Crystal & Space group & Case & Method & Result \\
\hline
cubic ZrRuPtIn & F$\bar{4}$3m & 99Ru Mössbauer spectrum & r²SCAN & Ru isomer shift δ (vs. Ru metal) -0.52 mm/s; nuclear quadrupole coupling constant of ruthenium 0.01 mm/s; principal component of the electric field gradient at the ruthenium site 0.065 ×10²¹ V/m²; EFG asymmetry parameter η at the Ru site 0.00 \\
tetragonal YZrRu$_2$ & P4/mmm & 99Ru Mössbauer spectrum & r²SCAN & Ru isomer shift δ (vs. Ru metal) -0.11 mm/s; nuclear quadrupole coupling constant of ruthenium 0.05 mm/s; principal component of the electric field gradient at the ruthenium site 0.59 ×10²¹ V/m²; EFG asymmetry parameter η at the Ru site 0.00 \\
tetragonal VNi$_2$Ru & P4/mmm & 99Ru Mössbauer spectrum & r²SCAN & Ru isomer shift δ (vs. Ru metal) 0.07 mm/s; nuclear quadrupole coupling constant of ruthenium -0.55 mm/s; principal component of the electric field gradient at the ruthenium site -7.12 ×10²¹ V/m²; EFG asymmetry parameter η at the Ru site 0.00 \\
URu₂Zn₂₀ & Fd3̄m, no. 227 & Ru-99 Mossbauer data & r²SCAN & Ru isomer shift δ (vs. Ru metal) -0.45 mm/s; nuclear quadrupole coupling constant of ruthenium -0.55 mm/s; principal component of the electric field gradient at the ruthenium site -7.13 ×10²¹ V/m² \\
Ca3Ru4Sn4 & I-43m & 99Ru Mössbauer spectrum & r²SCAN & Ru isomer shift δ (vs. Ru metal) -0.40 mm/s; nuclear quadrupole coupling constant of ruthenium -0.30 mm/s; principal component of the electric field gradient at the ruthenium site -3.82 ×10²¹ V/m²; EFG asymmetry parameter η at the Ru site 0.00 \\
tetragonal V$_2$NiRu & P4/mmm & 99Ru Mössbauer spectrum & r²SCAN & Ru isomer shift δ (vs. Ru metal) 0.21 mm/s; nuclear quadrupole coupling constant of ruthenium 0.34 mm/s; principal component of the electric field gradient at the ruthenium site 4.36 ×10²¹ V/m²; EFG asymmetry parameter η at the Ru site 0.06 \\